DFT results

r2SCAN's bands fitted to HSE06's (with spin-orbit coupling) run on orthorhombic Mg4Te3S [Pmm2] finished: HSE06+SOC band gap of the bands used = 2.56 eV
HSE06 run on monoclinic La2C2N4ClF [Pm] finished: theoretical Eg (direct) = 4.843 eV
r2SCAN+SOC run on tetragonal LaAgOS [P4/nmm] finished: thermoelectric power of the undoped crystal parallel to the a axis at 900 K = -364 μV K⁻¹, intrinsic Seebeck coefficient along the c axis at 900 K = -640 μV K⁻¹
r2SCAN run on hexagonal Hf6IrIn2 [P-62m] finished: real part ε1 of the complex permittivity for 633 nm light = 3.5, imaginary dielectric function ε2(633 nm) = 17
r2SCAN+rVV10 run on tetragonal AuAlSnTe4 [I-4], temperature: 300 finished: lattice thermal conductivity κL in the c direction at 300 K from the phonon BTE with the r2SCAN functional = 0.83 W/(m·K)
r2SCAN+rVV10 with HSE06 band edges run on GeI2/WTeSe vdW heterojunction (remark: this method failed a lab check: barrier for holes) finished: barrier height for holes going from WTeSe to GeI2 = 0.871 eV
HSEsol run on LiAlTiO4 [Imma] finished: theoretical energy band gap = 4.4 eV
HSE06+D3 run on rhombohedral MgPSe3 [R-3], two-dimensional structure, 1 layer finished: theoretical energy band gap = 3.1 eV
r2SCAN+rVV10 with HSE06 band edges run on Sc2O3(100) [Ia-3] on top of Ca2V2O7(100) [P-1] finished: barrier height for holes going from Sc2O3 to Ca2V2O7 = 1.22 eV, barrier height for electrons going from Ca2V2O7 to Sc2O3 = 2.40 eV
r2SCAN run on Tm2Cu2In [P4/mbm], (110) surface, ending in half a plane of Tm over 2 In finished: electron work function = 4.0 eV
r2SCAN run on tetragonal NaCu2Ga8 [I4/mmm], (001) face finished: specific surface energy = 0.8 J/m²
r2SCAN with HSE06 band edges run on trigonal InGeO3 [P-31m], V_{O} center finished: 300 K emission peak width (FWHM) for capture of a CBM electron by the +1 charge state = 0.54 eV
r2SCAN+rVV10 run on rhombohedral ZnSnSbAs [R3m], (10-11) face, terminated by half a plane of Zn, with As beneath finished: electron work function = 4.9 eV
r2SCAN+rVV10 run on monoclinic Y4RhTe3 [P2/c] finished: number of electrons in occupied 4d states per Y atom = 2.0, mean energy of the filled yttrium 4d states measured from the Fermi level = -2.77 eV, number of electrons in occupied 4d states per Rh atom = 8.4, mean energy of the filled rhodium 4d states measured from the Fermi level = -2.65 eV, number of electrons in occupied 5s states per Te atom = 1.7, mean energy of the filled tellurium 5s states measured from the Fermi level = -12.23 eV
HSE06 (on a learned potential's structures, which DFT didn't relax again where its forces were small, with any size correction from that potential's own relaxations, and in HSE06's lattice) run on double perovskite Ba2MnMoO6 (remark: here with no correction for the supercell's size) finished: HSE06 migration energy for three-dimensional vacancy-mediated O diffusion = 1.16 eV
HSE06 run on tetragonal Zn4In3HgAl4 [I4mm] (remark: doubtful) finished: density of states within about 0.4 eV of the Fermi energy = 0.280 states/eV per atom
r2SCAN+rVV10 run on orthorhombic BaYAgSe3 [Cmcm], at 300 K finished: median group speed of heat-carrying modes in the direction of best heat conduction = 1.7 km/s, median τ of heat-carrying phonons along the κ_max direction = 9.5 ps
HSE06 run on cubic PbSn3Cl8 [Pm-3m] finished: theoretical direct gap Eg^dir = 3.99 eV, theoretical Eg (with SOC) = 3.25 eV, theoretical direct band gap with SOC = 3.84 eV
r2SCAN+U run on monoclinic Ag5Cr2Cl12 [C2/m] finished: number of electrons in occupied 4d states per Ag atom = 9.8, mean energy of the filled silver 4d states measured from the Fermi level = -2.65 eV, number of electrons in occupied 3d states per Cr atom = 4.4, mean energy of the filled chromium 3d states measured from the Fermi level = -3.55 eV, number of electrons in occupied 3p states per Cl atom = 5.5, mean energy of the filled chlorine 3p states measured from the Fermi level = -3.35 eV
r2SCAN run on CdSiP2 chalcopyrite, +1.2% uniaxial strain along [110] finished: average strain perpendicular to the loading direction = -0.366 %
EAM (force field) run on cubic Mo7Al [Fm-3m] finished: GH = 43.09 GPa, E_Hill = 116.0 GPa, single-crystal elastic constant C11 = 156.2 GPa, single-crystal elastic constant C12 = 109.6 GPa, single-crystal elastic constant C44 = 64.98 GPa, ν_VRH = 0.345
r2SCAN+U run on monoclinic Li4CoCl6 [Cc] finished: electric field gradient Vzz at Co = 2.92 ×10²¹ V/m², EFG asymmetry parameter η at the Co site = 0.63, Co quadrupolar coupling constant CQ (absolute value) = 29.6 MHz, highest ν_NQR(Co) = 6.09 MHz
r2SCAN shifted to the HSE06 gap run on triclinic KHgRu2O8 [P-1] finished: refractive index for 589 nm light polarised at an angle of 27° to the a-axis = 0.97, real part of the refractive index at 589 nm with the electric field 54° off the b axis = 1.83, refractive index at 589 nm nearly normal to the ab plane = 2.02
r2SCAN run on hexagonal MgRhB [P6222] finished: electron-phonon coupling strength = 0.58, partial λ of the lowest three phonon branches relative to λ_tot = 22 %, superconducting transition temperature = 2.7 K, Tc^aniso = 2.7 K, McMillan Tc = 3.2 K, Tc^AD = 3.3 K
r2SCAN run on trigonal HfZrC [P3m1], (11-20) face, 6.5 Å film finished: density of states within about 0.2 eV of the Fermi energy = 0.956 states/eV per atom
r2SCAN run on orthorhombic BaSrCu2O4 [Amm2], (100) face, BaCuO2-terminated, with SrCuO2 beneath and, on the other side, SrCuO2-terminated, with BaCuO2 beneath finished: average surface energy = 0.85 J/m², lowest empty surface level below the bottom of the conduction band = 0.25 eV, tensile surface stress averaged over both faces and all in-plane directions = 1.5 N/m
r2SCAN run on orthorhombic TiSi [Cmcm], ruthenium dissolved at low concentration (remark: it replaces Ti) finished: solution enthalpy at the solid solubility limit = 1.37 eV, volume change of the host lattice = -3.1 Å³ per solute atom
r2SCAN+U run on orthorhombic Cu2PaF8 [Fmm2] finished: atomic volume = 13 Å³/atom
HSE06+SOC run on AlAs1−xSbx (x = 0.875)/GaSb interface on InAs(110) finished: barrier height for electrons going from AlAs0.125Sb0.875 to GaSb = -0.337 eV, barrier height for holes going from AlAs0.125Sb0.875 to GaSb = -0.531 eV, theoretical bandgap of AlAs0.125Sb0.875 = 1.487 eV, theoretical bandgap of GaSb = 0.619 eV
r2SCAN run on tetragonal Nb2Co2GaSb [I-42d] finished: √⟨u_c²⟩ of Sb at 298 K = 0.060 angstrom, rms displacement of Sb perpendicular to c at 298 K = 0.057 angstrom
r2SCAN run on monoclinic Sr3Ni4Ga2 [C2/m] finished: width of the hyperbolic region = 0.00 eV, mean interband ε″ (800–2500 nm) = 30
r2SCAN+rVV10 run on monoclinic La5Te7 [C2/m] finished: plasma energy = 1.60 eV, root mean square (RMS) electron velocity on the Fermi surface = 4.55 ×10⁵ m/s, ρ0λ product = 88.4 ×10⁻¹⁶ Ω m², lowest plasma frequency ωp = 0.75 eV, maximum plasma frequency = 2.40 eV, ρλ product along the best axis = 40.7 ×10⁻¹⁶ Ω m²